Calculated properties

r²SCAN+rVV10 gives SiTe3Ti [R-3] a bandgap pressure coefficient αP of -40.6 meV/GPa, a calculated band gap volume deformation potential of 0.98 eV, a calculated dE_g^dir/d ln V of 0.55 eV, a slope of ln(magnetic moment) vs. ln(volume) of 0.52 and an incompressibility K of 24.1 GPa.
r²SCAN+rVV10 predicts that C4H10CuN2O4 [C2/m] has a bandgap pressure coefficient αP of -0.7 meV/GPa, a calculated band gap volume deformation potential of 0.02 eV, a calculated dE_g^dir/d ln V of 0.02 eV, a slope of ln(magnetic moment) vs. ln(volume) of 0.12 and an incompressibility K of 29.5 GPa.
r2SCAN predicts that NS3Y3 [Pnma] has a bandgap pressure coefficient αP of -58.1 meV/GPa, a calculated band gap volume deformation potential of 4.20 eV, a calculated dE_g^dir/d ln V of 4.20 eV and an incompressibility K of 72.3 GPa.
r2SCAN gives BaCrO6Se [C2] a bandgap pressure coefficient αP of -3.5 meV/GPa, a calculated band gap volume deformation potential of 0.36 eV, a calculated dE_g^dir/d ln V of 0.32 eV, a slope of ln(magnetic moment) vs. ln(volume) of 0.27 and an incompressibility K of 104 GPa.
r2SCAN predicts that orthorhombic O5TiY2 [Pnma] has a bandgap pressure coefficient αP of 10.7 meV/GPa, a calculated band gap volume deformation potential of -1.57 eV, a calculated dE_g^dir/d ln V of -1.45 eV and an incompressibility K of 147 GPa.
r2SCAN gives Ba2GaInO5 [Imma] a bandgap pressure coefficient αP of 34.5 meV/GPa, a calculated band gap volume deformation potential of -3.79 eV, a calculated dE_g^dir/d ln V of -3.79 eV and an incompressibility K of 110 GPa.
r2SCAN predicts that AlO4V [P2/c] has a bandgap pressure coefficient αP of 4.9 meV/GPa, a calculated band gap volume deformation potential of -1.17 eV, a calculated dE_g^dir/d ln V of -1.55 eV and an incompressibility K of 237 GPa.
r²SCAN+U predicts that Ca2CoO6Sc [P21/c] has a bandgap pressure coefficient αP of 1.8 meV/GPa, a calculated band gap volume deformation potential of -0.29 eV, a calculated dE_g^dir/d ln V of -0.29 eV, a slope of ln(magnetic moment) vs. ln(volume) of 0.92 and an incompressibility K of 166 GPa.
r2SCAN predicts that cubic NaTaO3 [Pm-3m] has a bandgap pressure coefficient αP of 13.4 meV/GPa, a calculated band gap volume deformation potential of -2.86 eV, a calculated dE_g^dir/d ln V of -2.30 eV and an incompressibility K of 213 GPa.
r²SCAN+U gives Ba3FeO7Sb [I4mm] a bandgap pressure coefficient αP of -24.4 meV/GPa, a calculated band gap volume deformation potential of 2.36 eV, a calculated dE_g^dir/d ln V of -1.19 eV, a slope of ln(magnetic moment) vs. ln(volume) of 0.06 and an incompressibility K of 96.7 GPa.
r²SCAN+U gives MgVF5 [C2/c] a bandgap pressure coefficient αP of -6.4 meV/GPa, a calculated band gap volume deformation potential of 0.57 eV, a calculated dE_g^dir/d ln V of 0.57 eV, a slope of ln(magnetic moment) vs. ln(volume) of 0.08 and an incompressibility K of 88.8 GPa.
r2SCAN gives N2OTi2 [P1] a bandgap pressure coefficient αP of -4.1 meV/GPa, a calculated band gap volume deformation potential of 0.94 eV, a calculated dE_g^dir/d ln V of 0.94 eV and an incompressibility K of 231 GPa.